Computed values

* AlGa$_3$N$_4$ (Pm): r2SCAN electron Fröhlich parameter α$_e$ 0.518, electron polaron binding energy 50 meV, conduction-band polaron mass 0.25 m_0, hole–LO-phonon Fröhlich coupling α$_h$ 1.41, binding energy of the hole polaron 137 meV, h⁺ polaron eff. mass 2.1 m_0
* PuTlLi$_2$Cl$_8$ (Cmmm): r2SCAN+rVV10 E above hull 67 meV per atom, energy of cohesion 3.45 eV per atom, density 4.16 g/cc, formation energy with SOC -1.785 eV per atom
* orthorhombic HfSi$_2$(010) deposited on cubic IrSb$_3$(110): r2SCAN+rVV10 minimum distance across the interface d$_{min}$ 2.34 Å
* Sc4AsPSe2 (P2/m): r2SCAN 46 component of the elastic stiffness tensor in Voigt notation 17.6 GPa
* AuOF (R-3), Cl atom occupying an O lattice site (Cl$_\text{O}$), host decomposition products as atomic reservoirs: r2SCAN with HSE06 band edges (remark: further charges may be stable) defect formation energy at mid-gap 1.87 eV
* Al$_2$AuPd (P4/mmm): r2SCAN heat of formation -0.60 eV per atom
* Mg3S2Te (P-3m1), -3% uniaxial strain along [11-20]: HSE06 mean atomic volume 19.8 Å3/atom
* CdGe$_2$Br$_6$ (C2/m), using the PbGe$_2$Br$_6$ cell parameters: r2SCAN+rVV10 electron effective mass m* 0.54 m_0
* LiPtRhO4 (Imma): r2SCAN shifted to the HSE06 gap long-wavelength refractive index 2.38, electronic part of the relative permittivity (ε$_{el}$) 5.68, refractive index at 589 nm 2.51, optical birefringence (λ → ∞) 0.047, Δn(589 nm) 0.048, Abbe number 13
* Au$_3$P$_{11}$ (Cm): r2SCAN+SOC (remark: The undoped crystal's own electrons and holes change the coefficient by 10 μV/K or more up to 10¹⁸ per cm³ at 900 K, and the second set's often at heavier doping and lower temperature too. Those values hang on the gap, and on giving electrons and holes the same relaxation time. r2SCAN usually makes a gap too narrow. HSE06 gives these bands a gap of 1.06 eV) intrinsic carrier density at 600 K 7.3e+16 cm⁻³, intrinsic carrier density at 900 K 1.3e+18 cm⁻³
* cubic NbRuSb(110)/monoclinic Cu$_2$SiSe$_3$(010) heterojunction: r2SCAN+rVV10 with HSE06 band edges valence band offset of the film with respect to the substrate 0.0366 eV, conduction band offset of the film with respect to the substrate -0.383 eV
* Na$_2$Se (Pn-3m), using the Ag$_2$Se cell parameters: TM electron effective mass m* 0.26 m_0
* IrScY (P-62m), Mössbauer signal from 193Ir nuclei: r2SCAN average isomer shift relative to Ir metal 2.34 mm/s
* ZnMg$_3$Se$_4$ (P-43m): r2SCAN+rVV10 and r2SCAN highest longitudinal piezoelectric constant e 0.24 C m⁻², maximum longitudinal piezoelectric strain coefficient 4.3 pC/N, maximum piezoelectric strain constant in shear 7.4 pC/N, unsigned hydrostatic piezo coefficient d$_h$ 0.0 pC/N, largest longitudinal piezoelectric voltage constant 64.7 mV m/N, maximum piezoelectric coupling k² for the thickness mode 0.9 %
* thio-LISICON Li$_4$GeS$_4$, structure relaxed at the r²SCAN level: G₀W₀@HSE06 calculated bandgap energy 4.77 eV [experimental value: band gap 4.13 eV (orthorhombic)]
* (010) Mo$_2$La$_2$C$_3$ surface (C2/m), 8.6 Å thick film: r2SCAN near-Fermi-level density of states (DOS, window half-width ≈ 0.2 eV) 0.467 states/eV per atom
* Ag$_2$Mg$_4$Ca (Cmmm): r2SCAN Bader partial charge averaged over Ca sites 1.42 e, Bader partial charge averaged over Mg sites 0.81 e, Bader partial charge averaged over Ag sites -2.34 e
* AcAg$_2$Cs$_3$F$_9$ (P-3m1): r2SCAN Bader partial charge averaged over Cs sites 0.92 e, Bader partial charge averaged over Ag sites 1.02 e, Bader partial charge averaged over Ac sites 2.42 e, Bader partial charge averaged over F sites -0.80 e
* lukkulaisvaaraite (Pd$_{14}$Ag$_2$Te$_9$): r2SCAN plasma frequency 2.26 eV, square root of the mean-square Fermi velocity 3.29 ×10⁵ m/s, bulk resistivity × electron mean free path 33.8 ×10⁻¹⁶ Ω m², ω$_p$,min 1.92 eV, ω$_p$,max 2.41 eV, ρ$_{0λ}$ along the best axis 30.0 ×10⁻¹⁶ Ω m²
* BaUO4 (Pbcm): r2SCAN+SOC spin-splitting energy ΔE (VB) 0.00 meV, spin-splitting coefficient α$_{VB}$ 0.00 eV Å, energy separation of the spin-split conduction bands 0.00 meV, linear spin-splitting coefficient of the conduction band 0.00 eV Å
* Ti$_3$Ta$_5$C$_8$ (R3m), P atom occupying a C lattice site (P$_\text{C}$) (site 2 of 8), with 12.5% phosphorus: HISS near-Fermi-level density of states (DOS, window half-width ≈ 0.4 eV) 0.277 states/eV per atom
* In$_2$Mg$_2$Se$_4$S (P-3m1), T/K = 300: r2SCAN+rVV10 cubic-to-harmonic force ratio in percent at classical thermal displacements 21, 100 × τ$_{4ph}$⁻¹/τ$_{total}$⁻¹ for heat-carrying modes 17, wave-like tunneling share of κ$_L$ in percent 6
* La$_2$O$_2$Se (I4/mmm): r2SCAN+rVV10 density 6.34 g/cc, energy of cohesion 6.80 eV per atom
* BaCdSbF (P4/nmm): r2SCAN+rVV10 bulk modulus B$_0$ 46 GPa